At the DFT (r2SCAN) level, yttrium silver germanide (Y₂AgGe₂) (space group P4/mbm, #127) shows a lightness in the CIE L*a*b* color space of 71, an a* of 0.00, a colour coordinate b* of -3 and a chroma (C*ab) of 3.

At the DFT (r2SCAN) level, the Zr-Co-Pt compound Zr₂Co₃Pt (space group R-3m, #166) shows a lightness in the CIE L*a*b* color space of 81, an a* of 1, a colour coordinate b* of 2 and a chroma (C*ab) of 3.

According to DFT (r2SCAN), calcium yttrium tin nitride (CaY₂SnN) (space group P4/mmm, #123) has a lightness in the CIE L*a*b* color space of 65, an a* of 2, a colour coordinate b* of -4 and a chroma (C*ab) of 4.

At the DFT (r2SCAN) level, the La-Rh-Zn compound La₂RhZn₁₆ (space group R3m, #160) shows a lightness in the CIE L*a*b* color space of 84, an a* of -1, a colour coordinate b* of 2 and a chroma (C*ab) of 2.

According to DFT (r2SCAN), strontium nickel antimonide (SrNi₄Sb₁₂) (space group Im-3, #204) has a lightness in the CIE L*a*b* color space of 80, an a* of 0.00, a colour coordinate b* of 1 and a chroma (C*ab) of 1.

According to r2SCAN+U, SrLaMn2O6 (space group I-42m) has a lightness in the CIE L*a*b* color space of 49, an a* of 10, a colour coordinate b* of 25 and a chroma (C*ab) of 27.

According to DFT (r2SCAN), the Sr-Zn-Ga compound Sr₅Zn₄Ga (space group P4/mmm, #123) has a lightness in the CIE L*a*b* color space of 83, an a* of -1, a colour coordinate b* of 0.00 and a chroma (C*ab) of 1.

According to DFT (r2SCAN), the Ca-Ir-Pt compound Ca₄IrPt (space group C2/c, #15) has a lightness in the CIE L*a*b* color space of 75, an a* of -2, a colour coordinate b* of 10 and a chroma (C*ab) of 10.

According to DFT (r2SCAN), the Sc-Zr-Co compound ScZr₂Co (space group Pnma, #62) has a lightness in the CIE L*a*b* color space of 80, an a* of -2, a colour coordinate b* of 4 and a chroma (C*ab) of 4.

According to DFT (r2SCAN), the Ca-Pd-Zn compound Ca₃Pd₃Zn₂ (space group Cmcm, #63) has a lightness in the CIE L*a*b* color space of 82, an a* of -1, a colour coordinate b* of 11 and a chroma (C*ab) of 11.

At the DFT (r2SCAN) level, BaMgIrAl2 (space group P4/mmm) shows a lightness in the CIE L*a*b* color space of 72, an a* of -2, a colour coordinate b* of -2 and a chroma (C*ab) of 3.

According to r2SCAN+rVV10, yttrium telluride (Y₅Te₆) (space group C2/m, #12) has a lightness in the CIE L*a*b* color space of 51, an a* of -7, a colour coordinate b* of -9 and a chroma (C*ab) of 12.

At the r2SCAN+rVV10 level, nickel iridium telluride (Ni₂IrTe₆) (space group P-31m, #162) shows a lightness in the CIE L*a*b* color space of 78, an a* of 1, a colour coordinate b* of 1 and a chroma (C*ab) of 1.

According to r2SCAN+rVV10, the La-Co-Ga-Bi compound La₂CoGaBi (space group P4/mmm, #123) has a lightness in the CIE L*a*b* color space of 76, an a* of 2, a colour coordinate b* of 1 and a chroma (C*ab) of 2.

According to DFT (r2SCAN), the Ba-Ca-Zn-Ga compound BaCaZn₂Ga₂ (space group P-3m1, #164) has a lightness in the CIE L*a*b* color space of 79, an a* of -2, a colour coordinate b* of 7 and a chroma (C*ab) of 7.

At the DFT (r2SCAN) level, barium palladium scandium oxide (Ba₂PdScO₆) (space group Fm-3m, #225) shows a lightness in the CIE L*a*b* color space of 54, an a* of -1, a colour coordinate b* of -7 and a chroma (C*ab) of 7.